compound	symmetry	system	method	remark	result
bixbyite In2O3	-	In vacancy defect complexed with Zn replacing In	r2SCAN meta-GGA	-	metastable transition level above valence band (-2/-3) 1.61 eV
ferroelectric orthorhombic HfO2	-	H at an interstitial site complexed with Sr replacing Hf	r2SCAN meta-GGA	the host may rearrange around Sr_Hf–H_i(+1)	metastable transition level above valence band (+1/0) 0.12 eV
zinc-blende CdTe	F-43m	Na on Cd's site next to Na on Cd's site	r2SCAN meta-GGA	-	metastable transition level above valence band (-1/-2) 0.30 eV
ZnGaInO4	P2/m	Ga vacancy defect complexed with Al replacing Zn, an ordered alloy	HSE06 hybrid DFT	Al_Zn–v_Ga(-2) can rearrange into a lower defect; Al_Zn–v_Ga can rearrange into a lower defect	metastable transition level above valence band (-1/-2) 1.39 eV; metastable transition level below conduction band (-1/-2) 1.60 eV
corundum (Al2O3)	-	Zr replacing Al complexed with Zn replacing Al	r2SCAN meta-GGA	-	metastable transition level above valence band (-1/-2) 7.12 eV